Calculated properties

Within r²SCAN, BaInO4Y in #14 is found to have a maximum phonon wavenumber of 661 cm⁻¹, a first moment of the normalized phonon density of states of 275 cm⁻¹, a Θ_D from the first moment of the phonon DOS of 527 K, a largest phonon band gap of 12 cm⁻¹, a vibrational zero-point energy of 51.1 meV atom⁻¹ and a c_v at 298 K of 0.363 J g⁻¹ K⁻¹. Within r²SCAN, clinobarylite (BaBe2O7Si2) is found to have a maximum phonon wavenumber of 1101 cm⁻¹, a highest Γ-point LO phonon wavenumber of 1097 cm⁻¹, a first moment of the normalized phonon density of states of 526 cm⁻¹, a Θ_D from the first moment of the phonon DOS of 1009 K, a largest phonon band gap of 22 cm⁻¹ and a vibrational zero-point energy of 97.8 meV atom⁻¹. K2NiF4-type F4FeK2 was studied in r2SCAN+U, where its maximum phonon wavenumber equals 501 cm⁻¹, its highest Γ-point LO phonon wavenumber equals 482 cm⁻¹, its first moment of the normalized phonon density of states equals 197 cm⁻¹, its Θ_D from the first moment of the phonon DOS equals 379 K, its largest phonon band gap equals 15 cm⁻¹ and its vibrational zero-point energy equals 36.7 meV atom⁻¹. Ba4CaMn2MoO12 in #160 was studied in r2SCAN+U, where its maximum phonon wavenumber equals 868 cm⁻¹, its highest Γ-point LO phonon wavenumber equals 867 cm⁻¹, its first moment of the normalized phonon density of states equals 317 cm⁻¹, its Θ_D from the first moment of the phonon DOS equals 608 K, its largest phonon band gap equals 33 cm⁻¹ and its vibrational zero-point energy equals 59.0 meV atom⁻¹. Ag3CuIn4Te8 in P-4 was studied in r2SCAN+rVV10, where its maximum phonon wavenumber equals 180 cm⁻¹, its highest Γ-point LO phonon wavenumber equals 180 cm⁻¹, its first moment of the normalized phonon density of states equals 106 cm⁻¹, its Θ_D from the first moment of the phonon DOS equals 203 K, its largest phonon band gap equals 0 cm⁻¹ and its vibrational zero-point energy equals 19.7 meV atom⁻¹. Within r2SCAN+rVV10, SbSeI (antimony selenide iodide) in #62 is found to have a maximum phonon wavenumber of 223 cm⁻¹, a highest Γ-point LO phonon wavenumber of 223 cm⁻¹, a first moment of the normalized phonon density of states of 105 cm⁻¹, a Θ_D from the first moment of the phonon DOS of 201 K, a largest phonon band gap of 19 cm⁻¹ and a vibrational zero-point energy of 19.5 meV atom⁻¹. Cu2MgS4Si in #121 was studied in r²SCAN, where its maximum phonon wavenumber equals 545 cm⁻¹, its highest Γ-point LO phonon wavenumber equals 543 cm⁻¹, its first moment of the normalized phonon density of states equals 246 cm⁻¹, its Θ_D from the first moment of the phonon DOS equals 472 K, its largest phonon band gap equals 89 cm⁻¹ and its vibrational zero-point energy equals 45.8 meV atom⁻¹. Within r²SCAN, Mg4CdS5 in P3m1 is found to have a maximum phonon wavenumber of 423 cm⁻¹, a highest Γ-point LO phonon wavenumber of 423 cm⁻¹, a first moment of the normalized phonon density of states of 232 cm⁻¹, a Θ_D from the first moment of the phonon DOS of 445 K, a largest phonon band gap of 0 cm⁻¹ and a vibrational zero-point energy of 43.1 meV atom⁻¹. Within r2SCAN+rVV10, CaCd2Sb2 in P-3m1 is found to have a maximum phonon wavenumber of 195 cm⁻¹, a highest Γ-point LO phonon wavenumber of 194 cm⁻¹, a first moment of the normalized phonon density of states of 106 cm⁻¹, a Θ_D from the first moment of the phonon DOS of 204 K, a largest phonon band gap of 14 cm⁻¹ and a vibrational zero-point energy of 19.8 meV atom⁻¹. In2Se4Yb in #66 was studied in r2SCAN+rVV10 (remark: may be too low, without LO-TO splitting), where its maximum phonon wavenumber equals 252 cm⁻¹. Ca2GaTaO6 in P21/c was studied in r²SCAN, where its maximum phonon wavenumber equals 827 cm⁻¹, its first moment of the normalized phonon density of states equals 345 cm⁻¹, its Θ_D from the first moment of the phonon DOS equals 661 K, its largest phonon band gap equals 106 cm⁻¹, its vibrational zero-point energy equals 64.1 meV atom⁻¹ and its c_v at 298 K equals 0.456 J g⁻¹ K⁻¹. cordylite (BaC4Ce2FNaO12) was studied in r2SCAN+U, where its maximum phonon wavenumber equals 1553 cm⁻¹, its highest Γ-point LO phonon wavenumber equals 1553 cm⁻¹, its first moment of the normalized phonon density of states equals 511 cm⁻¹, its Θ_D from the first moment of the phonon DOS equals 980 K, its largest phonon band gap equals 303 cm⁻¹ and its vibrational zero-point energy equals 95.0 meV atom⁻¹. BiSb3Se6 in #11 was studied in r2SCAN+rVV10, where its maximum phonon wavenumber equals 218 cm⁻¹, its highest Γ-point LO phonon wavenumber equals 215 cm⁻¹, its first moment of the normalized phonon density of states equals 110 cm⁻¹, its Θ_D from the first moment of the phonon DOS equals 210 K, its largest phonon band gap equals 0 cm⁻¹ and its vibrational zero-point energy equals 20.4 meV atom⁻¹. Li3CrO4 (lithium chromate(V)) in #19 was studied in r2SCAN+U, where its maximum phonon wavenumber equals 919 cm⁻¹, its highest Γ-point LO phonon wavenumber equals 919 cm⁻¹, its first moment of the normalized phonon density of states equals 413 cm⁻¹, its Θ_D from the first moment of the phonon DOS equals 792 K, its largest phonon band gap equals 177 cm⁻¹ and its vibrational zero-point energy equals 76.8 meV atom⁻¹. BaRh(BO3)2 in R-3 was studied in r²SCAN (remark: may be too low, without LO-TO splitting), where its maximum phonon wavenumber equals 1279 cm⁻¹. Within r2SCAN+rVV10, AsLaSeZn in #166 is found to have a maximum phonon wavenumber of 219 cm⁻¹, a highest Γ-point LO phonon wavenumber of 219 cm⁻¹, a first moment of the normalized phonon density of states of 127 cm⁻¹, a Θ_D from the first moment of the phonon DOS of 245 K, a largest phonon band gap of 25 cm⁻¹ and a vibrational zero-point energy of 23.7 meV atom⁻¹. BaFe2Se3 in #26 was studied in r2SCAN+rVV10, where its maximum phonon wavenumber equals 300 cm⁻¹, its highest Γ-point LO phonon wavenumber equals 300 cm⁻¹, its first moment of the normalized phonon density of states equals 144 cm⁻¹, its Θ_D from the first moment of the phonon DOS equals 277 K, its largest phonon band gap equals 10 cm⁻¹ and its vibrational zero-point energy equals 26.8 meV atom⁻¹. In the lab, BaFe2Se3 (Pnma) shows a Debye temperature of 435 K (powder, from Debye-model fit to temperature dependence of 57Fe centre shift, Mössbauer centre shift). Al3As2CuSe2 in #115 was studied in r²SCAN, where its maximum phonon wavenumber equals 405 cm⁻¹, its highest Γ-point LO phonon wavenumber equals 405 cm⁻¹, its first moment of the normalized phonon density of states equals 213 cm⁻¹, its Θ_D from the first moment of the phonon DOS equals 408 K, its largest phonon band gap equals 97 cm⁻¹ and its vibrational zero-point energy equals 39.6 meV atom⁻¹. Within r²SCAN, Sc2SiO5 (scandium monosilicate) in #141 is found to have a maximum phonon wavenumber of 1041 cm⁻¹, a highest Γ-point LO phonon wavenumber of 1016 cm⁻¹, a first moment of the normalized phonon density of states of 433 cm⁻¹, a Θ_D from the first moment of the phonon DOS of 831 K, a largest phonon band gap of 225 cm⁻¹ and a vibrational zero-point energy of 80.6 meV atom⁻¹. Y3O2F5 in Pnma was studied in r²SCAN, where its maximum phonon wavenumber equals 626 cm⁻¹, its highest Γ-point LO phonon wavenumber equals 626 cm⁻¹, its first moment of the normalized phonon density of states equals 287 cm⁻¹, its Θ_D from the first moment of the phonon DOS equals 551 K, its largest phonon band gap equals 7 cm⁻¹ and its vibrational zero-point energy equals 53.4 meV atom⁻¹. AsKMg in #129 was studied in r2SCAN+rVV10, where its maximum phonon wavenumber equals 329 cm⁻¹, its highest Γ-point LO phonon wavenumber equals 309 cm⁻¹, its first moment of the normalized phonon density of states equals 162 cm⁻¹, its Θ_D from the first moment of the phonon DOS equals 311 K, its largest phonon band gap equals 19 cm⁻¹ and its vibrational zero-point energy equals 30.2 meV atom⁻¹. B2CaIrO6 in #148 was studied in r²SCAN, where its maximum phonon wavenumber equals 1323 cm⁻¹, its highest Γ-point LO phonon wavenumber equals 1323 cm⁻¹, its first moment of the normalized phonon density of states equals 525 cm⁻¹, its Θ_D from the first moment of the phonon DOS equals 1007 K, its largest phonon band gap equals 176 cm⁻¹ and its vibrational zero-point energy equals 97.7 meV atom⁻¹.